Computed values

Lu2Ru0.75Ti1.25O7 (Fd-3m, no. 227), randomly substituted solid solution by r2SCAN -> ΔH_mix 9.1 meV per atom, alloy interaction parameter 0.213 eV per shared site, ρ_calc 7.89 g/cm^3, relative volume deviation from Vegard's law 0.1 %
Mg0.625Zn0.375Se (P63mc), random alloy by r²SCAN+rVV10 -> ΔH_mix 13.0 meV per atom, alloy interaction parameter 0.111 eV per shared site, ρ_calc 3.99 g/cm^3, relative volume deviation from Vegard's law 0.0 %
ScGeSi (Si fraction 0.5) (Cmcm, no. 63), randomly substituted solid solution by r2SCAN -> ΔH_mix 5.3 meV per atom, alloy interaction parameter 0.043 eV per shared site, ρ_calc 4.26 g/cm^3, relative volume deviation from Vegard's law -0.1 %
Mo0.238Cr0.762Si2 (P6222), random alloy by r2SCAN -> ΔH_mix 17.3 meV per atom, alloy interaction parameter 0.287 eV per shared site, ρ_calc 5.46 g/cm^3, relative volume deviation from Vegard's law 0.5 %
Sc0.5Ti0.5Te (P6_3/mmc, no. 194), randomly substituted solid solution by r²SCAN+rVV10 -> ΔH_mix -8.4 meV per atom, alloy interaction parameter -0.067 eV per shared site, ρ_calc 5.97 g/cm^3, relative volume deviation from Vegard's law 0.9 %
Hf0.75Zr0.25SiO4 (I4_1/amd, no. 141), randomly substituted solid solution by r2SCAN -> ΔH_mix 0.1 meV per atom, alloy interaction parameter 0.004 eV per shared site, ρ_calc 6.36 g/cm^3, relative volume deviation from Vegard's law 0.0 %
InAsSb (Sb fraction 0.378) (F-43m, no. 216), randomly substituted solid solution by r²SCAN+rVV10 -> ΔH_mix 16.4 meV per atom, alloy interaction parameter 0.139 eV per shared site, ρ_calc 5.65 g/cm^3, relative volume deviation from Vegard's law -0.1 %
Cd0.25Mg0.75GeAs2 (I-42d), random alloy by r²SCAN+rVV10 -> ΔH_mix -0.3 meV per atom, alloy interaction parameter -0.006 eV per shared site, ρ_calc 4.55 g/cm^3, relative volume deviation from Vegard's law 0.0 %